[r²SCAN] Sb5Te23Se72 glass (remark: a learned potential made the glass): static k value = 19.185
[r²SCAN] 52B2O3·48Al2O3 glass (remark: a learned potential made the glass): static k value = 5.816
[r²SCAN] 70.1SiO2·29.9Al2O3 glass (remark: a learned potential made the glass): static k value = 5.618